{"formula": "La2Pd2Zn", "sg": "C2/m", "xc": "PBEsol+DMFT", "Sommerfeld coefficient γ [mJ/(mol K²)]": 7.295}
{"formula": "Cu2Au7Al2", "sg": "Immm", "xc": "DFT (r2SCAN)", "distance to the convex hull [meV/atom]": 53, "E_coh per atom [eV per atom]": 3.69, "total density of states (TDOS) at EF [per eV per atom]": 0.26, "γ_band [mJ/(mol K²)]": 6.8, "D_calc [g cm⁻³]": 14.44, "formation enthalpy with spin-orbit coupling [eV per atom]": -0.168}
{"formula": "HfFe4Ge2", "sg": "P42/mnm", "xc": "PBEsol+DMFT", "Sommerfeld coefficient γ [mJ/(mol K²)]": 100.24}
{"formula": "AgZnNi2F8", "sg": "C2/m", "xc": "r²SCAN+U", "constant-volume heat capacity at 50 K [J/(mol K)]": 48, "constant-volume heat capacity at 100 K [J/(mol K)]": 128, "constant-volume heat capacity at 200 K [J/(mol K)]": 222, "constant-volume heat capacity at 298 K [J/(mol K)]": 258, "constant-volume heat capacity at 600 K [J/(mol K)]": 288, "constant-volume heat capacity at 1000 K [J/(mol K)]": 295}
{"formula": "ScNi2Sn", "sg": "P63/mmc", "xc": "DFT (r2SCAN)", "distance to the convex hull [meV/atom]": 12, "E_coh per atom [eV per atom]": 4.67, "total density of states (TDOS) at EF [per eV per atom]": 0.33, "γ_band [mJ/(mol K²)]": 3.08, "D_calc [g cm⁻³]": 7.56, "formation enthalpy with spin-orbit coupling [eV per atom]": -0.525}
{"formula": "ZrTi2NiIr2Al3", "sg": "Amm2", "xc": "DFT (r2SCAN)", "distance to the convex hull [meV/atom]": 52, "E_coh per atom [eV per atom]": 5.82, "total density of states (TDOS) at EF [per eV per atom]": 0.18, "γ_band [mJ/(mol K²)]": 3.87, "D_calc [g cm⁻³]": 8.51, "formation enthalpy with spin-orbit coupling [eV per atom]": -0.844}
{"formula": "U2N2Se", "sg": "P-3m1", "xc": "DFT (r2SCAN)", "distance to the convex hull [meV/atom]": 0.0, "E_coh per atom [eV per atom]": 6.42, "total density of states (TDOS) at EF [per eV per atom]": 0.78, "γ_band [mJ/(mol K²)]": 9.15, "D_calc [g cm⁻³]": 10.81, "formation enthalpy with spin-orbit coupling [eV per atom]": -1.843}
{"formula": "LuTi2Ga4", "sg": "I4/mmm", "case": "uniaxial strain ∥ [001]: +1.2%", "xc": "PBEsol+DMFT", "Sommerfeld coefficient γ [mJ/(mol K²)]": 16.968}
{"formula": "SmYCo", "sg": "Immm", "xc": "PBEsol+DMFT", "Sommerfeld coefficient γ [mJ/(mol K²)]": 10.017}
{"formula": "Li2Au", "sg": "Pnma", "xc": "DFT (r2SCAN)", "distance to the convex hull [meV/atom]": 0.0, "E_coh per atom [eV per atom]": 2.65, "total density of states (TDOS) at EF [per eV per atom]": 0.29, "γ_band [mJ/(mol K²)]": 2.04, "D_calc [g cm⁻³]": 7.56, "formation enthalpy with spin-orbit coupling [eV per atom]": -0.464}
{"formula": "Sr2Rh7P6", "sg": "P-421m", "xc": "DFT (r2SCAN)", "distance to the convex hull [meV/atom]": 7, "E_coh per atom [eV per atom]": 5.14, "total density of states (TDOS) at EF [per eV per atom]": 0.47, "γ_band [mJ/(mol K²)]": 16.5, "D_calc [g cm⁻³]": 7.08}
{"formula": "La2Ir3RhGe4", "sg": "P-4m2", "case": "at 20 GPa", "xc": "PBEsol+DMFT", "Sommerfeld coefficient γ [mJ/(mol K²)]": 14.31}
{"formula": "Y2Pd4AlSn", "sg": "P-3m1", "xc": "DFT (r2SCAN)", "distance to the convex hull [meV/atom]": 43, "E_coh per atom [eV per atom]": 4.86, "total density of states (TDOS) at EF [per eV per atom]": 0.57, "γ_band [mJ/(mol K²)]": 10.80, "D_calc [g cm⁻³]": 7.98, "formation enthalpy with spin-orbit coupling [eV per atom]": -0.921}
{"formula": "Ba2Au6GaBi", "sg": "C2/m", "xc": "DFT (r2SCAN)", "distance to the convex hull [meV/atom]": 121, "E_coh per atom [eV per atom]": 3.48, "total density of states (TDOS) at EF [per eV per atom]": 0.42, "γ_band [mJ/(mol K²)]": 10.0, "D_calc [g cm⁻³]": 10.89, "formation enthalpy with spin-orbit coupling [eV per atom]": -0.492}
{"formula": "Mg3Au3Zn2", "sg": "Immm", "xc": "DFT (r2SCAN)", "distance to the convex hull [meV/atom]": 47, "E_coh per atom [eV per atom]": 2.71, "total density of states (TDOS) at EF [per eV per atom]": 0.28, "γ_band [mJ/(mol K²)]": 5.28, "D_calc [g cm⁻³]": 9.79, "formation enthalpy with spin-orbit coupling [eV per atom]": -0.432}
{"formula": "HfZr3Bi2P2", "sg": "P3m1", "xc": "DFT (r2SCAN)", "distance to the convex hull [meV/atom]": 0.0, "E_coh per atom [eV per atom]": 5.42, "total density of states (TDOS) at EF [per eV per atom]": 0.25, "γ_band [mJ/(mol K²)]": 4.80, "D_calc [g cm⁻³]": 8.87, "formation enthalpy with spin-orbit coupling [eV per atom]": -1.060}
{"formula": "RhSbTeO6", "sg": "P21", "xc": "PET-MAD, harmonic, at constant volume, on a structure that the potential relaxed and DFT didn't", "harmonic phonon heat capacity at 298 K calculated with a machine-learned potential [J/(mol K)]": 167.4}
{"formula": "CrFeIr6", "sg": "Pmma", "xc": "PBEsol+DMFT", "remark": "not the ground state", "Sommerfeld coefficient γ [mJ/(mol K²)]": 41.152}
{"formula": "Sc6Sb2AsSe3", "sg": "C2/m", "xc": "DFT (r2SCAN)", "distance to the convex hull [meV/atom]": 37, "E_coh per atom [eV per atom]": 4.86, "total density of states (TDOS) at EF [per eV per atom]": 0.42, "γ_band [mJ/(mol K²)]": 12.0, "D_calc [g cm⁻³]": 5.16, "formation enthalpy with spin-orbit coupling [eV per atom]": -1.548}
{"formula": "CsHoZnSe3", "sg": "Cmcm", "xc": "r²SCAN+rVV10", "constant-volume heat capacity at 50 K [J/(mol K)]": 68.4, "constant-volume heat capacity at 100 K [J/(mol K)]": 114.6, "constant-volume heat capacity at 200 K [J/(mol K)]": 139.2, "constant-volume heat capacity at 298 K [J/(mol K)]": 144.6, "constant-volume heat capacity at 600 K [J/(mol K)]": 148.2, "constant-volume heat capacity at 1000 K [J/(mol K)]": 149.4}
{"formula": "Mn5Sb", "sg": "Cmmm", "xc": "DFT (r2SCAN)", "distance to the convex hull [meV/atom]": 34, "E_coh per atom [eV per atom]": 3.17, "total density of states (TDOS) at EF [per eV per atom]": 0.65, "γ_band [mJ/(mol K²)]": 9.18, "D_calc [g cm⁻³]": 6.97, "formation enthalpy with spin-orbit coupling [eV per atom]": -0.053}
{"formula": "Gd2Rh2Cd", "sg": "Immm", "xc": "DFT (r2SCAN)", "distance to the convex hull [meV/atom]": 1, "E_coh per atom [eV per atom]": 4.68, "total density of states (TDOS) at EF [per eV per atom]": 0.55, "γ_band [mJ/(mol K²)]": 6.50, "D_calc [g cm⁻³]": 9.82}
{"formula": "CuAu3Ga2", "sg": "Pmmn", "xc": "DFT (r2SCAN)", "distance to the convex hull [meV/atom]": 48, "E_coh per atom [eV per atom]": 3.42, "total density of states (TDOS) at EF [per eV per atom]": 0.32, "γ_band [mJ/(mol K²)]": 4.50, "D_calc [g cm⁻³]": 13.44, "formation enthalpy with spin-orbit coupling [eV per atom]": -0.124}
{"formula": "HgIn4P4S", "sg": "R3m", "xc": "r²SCAN, harmonic", "band-edge frequency ratio f_upper/f_lower of the first phononic bandgap calculated with r2SCAN (1 if no gap exists)": 1.19, "zero-point energy EZP from r2SCAN phonons [meV/atom]": 35.8, "vibrational entropy S_vib at 298 K (r2SCAN) [J/(mol K)]": 346}
{"formula": "Co3PdPt12", "sg": "P4/mmm", "xc": "DFT (r2SCAN)", "distance to the convex hull [meV/atom]": 0.0, "E_coh per atom [eV per atom]": 5.52, "total density of states (TDOS) at EF [per eV per atom]": 0.87, "γ_band [mJ/(mol K²)]": 32.8, "D_calc [g cm⁻³]": 18.58, "formation enthalpy with spin-orbit coupling [eV per atom]": -0.104}
{"formula": "PtRh3", "sg": "Cmmm", "xc": "DFT (PBEsol)", "lowest optical-branch frequency at the BZ center (negative for an imaginary mode) [cm⁻¹]": 122.8, "direction-averaged CLTE at room temperature [ppm/°C]": 7.863, "average Grüneisen parameter at room temperature": 2.361, "Cp at room temperature [J/(mol K)]": 100.24, "entropy at 298.15 K [J/(mol K)]": 133.12}
{"formula": "cobalt monoboride (CoB)", "sg": "Pnma", "case": "sheared by +4.5% between the [001] and [010] axes", "xc": "PBEsol+DMFT", "Sommerfeld coefficient γ [mJ/(mol K²)]": 0.750, "lab value": "unstrained CoB (Pnma): Sommerfeld coefficient 0.66 mJ/(mol K²)"}
{"formula": "Nb2SiC", "sg": "P63/mmc", "xc": "PBEsol+DMFT", "Sommerfeld coefficient γ [mJ/(mol K²)]": 3.272}
{"formula": "TaRh2B4", "sg": "Immm", "case": "at the lattice parameters of TaCo2B4", "xc": "PBEsol+DMFT", "Sommerfeld coefficient γ [mJ/(mol K²)]": 3.290}
{"formula": "NbCoAu", "sg": "Cmcm", "xc": "DFT (r2SCAN)", "distance to the convex hull [meV/atom]": 53, "E_coh per atom [eV per atom]": 4.93, "total density of states (TDOS) at EF [per eV per atom]": 0.53, "γ_band [mJ/(mol K²)]": 3.78, "D_calc [g cm⁻³]": 12.55, "formation enthalpy with spin-orbit coupling [eV per atom]": -0.089}
{"formula": "calcium carbodiimide (CaCN2)", "sg": "R-3m", "xc": "PET-OMAD-S (machine-learned potential)", "direction-averaged CLTE at room temperature [ppm/°C]": 8.659, "average Grüneisen parameter at room temperature": 0.859, "Cp at room temperature [J/(mol K)]": 69.32, "entropy at 298.15 K [J/(mol K)]": 72.68, "lab value": "heat capacity 83.2 J/(mol K) (F5_1, 298 K), standard entropy 81.6 J/(mol K) (F5_1, 298 K)"}
{"formula": "Ti6C3O2", "sg": "C2/m", "xc": "PBEsol+DMFT", "Sommerfeld coefficient γ [mJ/(mol K²)]": 10.02}